DFT results

Calculations on chalcopyrite CuGaSe2 (ε_biax = +0.75% in the (110) plane) with GGA-PBEsol yield a lowest zone-centre optic mode frequency (negative when imaginary) of 64.35 1/cm. Calculations on La5Ni6In11 [Cmmm] with r²SCAN yield an average Bader charge of La of 1.38 e, an average Bader charge of Ni of -0.68 e and an average Bader charge of In of -0.26 e. With r²SCAN, we obtain for Hf4MnCu [P4/mmm, No. 123] a real part of the dielectric function at 633 nm of -1.8 and an ε2 at 633 nm of 20. Calculations on La on Y's site in A-type Y2O3 [P-3m1] with r2SCAN with HSE06 band edges yield an emission FWHM at 300 K for electron capture in charge state +1 of 0.74 eV. Calculations on antiperovskite Co3CuN with r²SCAN yield a net magnetization of 0.99 μ_B/atom. With r2SCAN+rVV10, we obtain for zinc-blende AlP [F-43m] (temperature: 300) a κL along the highest-κ direction at 300 K (r2SCAN, BTE) of 105.66 W m-1 K-1, a κL (avg., isotopically pure, 300 K, r2SCAN-BTE) of 105.66 W m-1 K-1, a four-phonon (4ph) share of scattering among the phonons responsible for heat transport at 300 K from the Peierls–Boltzmann equation in r2SCAN of 9.0 %, a phonon mean free path at 50% cumulative lattice thermal conductivity at 300 K (BTE, r2SCAN) of 218.3 nm, a lattice thermal conductivity along the a axis at 300 K from the Boltzmann transport equation with r2SCAN of 105.66 W m-1 K-1 and a BTE-calculated b-direction phonon thermal conductivity κph at 300 K in r2SCAN of 105.66 W m-1 K-1. In the lab, it shows a thermal conductivity of 0.9 W/(cm K) (300 K). With r²SCAN, we obtain for Ni2Si [Pmmn, No. 59] a modulus of elasticity in shear of 82.0 GPa, a Young's modulus E of 218 GPa, a Poisson's ratio of 0.33, a ρ_calc of 7.47 g/cc, a hydrostatic bulk modulus of 203 GPa and an elastic anisotropy (universal index) of 0.68. When Ni2Si (Pbnm, Pnma) is measured, the bulk modulus is 147 GPa (third-order Birch-Murnaghan fit to 75 GPa, X-ray diffraction). When Ni2Si (Pnma) is measured, the Young's modulus is 160.88 GPa. When Ni2Si (orthorhombic, Pnma) is measured, the density is 7.23 g/cm³. Calculations on LaCeGe4 [I-4m2] with r²SCAN yield an occupation n_5d per La atom of 2.1, an occupied La 5d band centre relative to EF of -2.56 eV, an occupation n_4f per La atom of 0.2, an occupied La 4f band centre relative to EF of -1.61 eV, an occupation n_5d per Ce atom of 2.1 and an occupied Ce 5d band centre relative to EF of -2.52 eV. With r²SCAN, we obtain for SrAg2O4 [I41/a, No. 88] a ΔE_hull of 0.0 meV/atom, an atomisation energy per atom of 3.81 eV atom⁻¹ and a ρ_calc of 6.34 g/cc. With PET-OMat-S (machine-learned potential), we obtain for Ru6Al4CuNi [P3m1, No. 156] an elastic constant C44 of 55.58 GPa, a Poisson's ratio (Voigt–Reuss–Hill average) of 0.314, a speed of sound (longitudinal, polycrystalline) of 5.909 km/s, a vt (polycrystal) of 3.079 km/s and a ΘD (elastic) of 426.7 K. Calculations on C5H3Br2N [Pnma, No. 62] with r2SCAN+rVV10 yield a ΔE_hull of 321 meV/atom, an atomisation energy per atom of 4.78 eV atom⁻¹ and a ρ_calc of 2.57 g/cc. Calculations on zirconium tantalum lutetium oxide glass (Ta/(Zr+Ta+Lu) = 0.21, Lu/(Zr+Ta+Lu) = 0.07) with r2SCAN+rVV10 (remark: a learned potential made the glass) yield a density d of 6.33 g/cc. With HSE06 with spin–orbit coupling, we obtain for CB electrons in LaAgF4 [P4/mmm, No. 123] a S (600 K, doping 1e+18 cm⁻³) of -510 uV/K, a S (600 K, doping 1e+19 cm⁻³) of -314 uV/K and a S (600 K, doping 1e+20 cm⁻³) of -136 uV/K. With HSE, we obtain for magnesium on the aluminum site (MgAl) in MgAl2Se4 [R-3m, No. 166] (remark: further charges may be stable) a (0/−1) acceptor level above the valence band of 0.31 eV and a (0/−1) acceptor level below the conduction band of 1.77 eV. With r²SCAN, we obtain for AgGa4Al3 [C2/m, No. 12] a free-carrier plasma energy without interband screening of 9.18 eV, an unscreened plasma energy (minimum over polarisation directions) of 8.39 eV, a lowest plasmon frequency of 14.19 eV, a quasi-static Q_LSPR (−ε1/ε2) at 633 nm of 1.6, a solar energy absorption of an opaque layer of 13 % and a visible transmittance T_vis at a film thickness of 10 nm of 10 %. Calculations on nickelblödite (Na2Ni(SO4)2·4H2O) with r2SCAN+U yield a C44 of 23.1 GPa, a C55 of 21.5 GPa, a C66 of 31.5 GPa, a C15 of -2.4 GPa, a C25 of -2.0 GPa and a C35 of 1.7 GPa.